DFT results

At the r2SCAN+U level, CrFLi2O2 (P-3m1, trigonal) shows a magnetic moment of 0.00 μB/formula unit.